Compound & Symmetry & Case & Method & Remark & Electron effective mass [m_e] & lab value \\
\hline
TiCoAs & F-43m & on the lattice of TiCoSb & LDA & - & 3.08 & - \\
CaCd₂As₂ & P3̄m1, trigonal & cell parameters taken from CaZn₂As₂ & PBE & - & 0.08 & - \\
β-strontium cyanamide & - & -0.8% (0001) biaxial strain & LDA & - & 0.55 & - \\
PAsO₄ & Pnma, orthorhombic & freestanding sheet, 1-layer slab & r2SCAN+D3(BJ) & doubtful & 1.65 & - \\
cristobalite-like boron phosphate & - & +1% (001) biaxial strain & optB86b-vdW & - & 0.58 & - \\
sphalerite-type cadmium telluride & - & +1.5% [001] uniaxial strain & PBEsol+D3(BJ) & - & 0.06 & unstrained CdTe (F-43m): electron mass 0.11 m_e (298 K) \\
ordered Mg₀.₅Zn₀.₅O & P4̄m2, tetragonal & +0.8% (100) biaxial strain & r2SCAN & - & 0.29 & - \\